Computed values

formula; space group; functional; electron effective mass [m_e]
Mn5Sb(PO4)6; P1; r²SCAN+U; 3.30
BeGaAsTe; Pmn21; HSE06 with spin-orbit coupling where it matters, over all directions; 0.28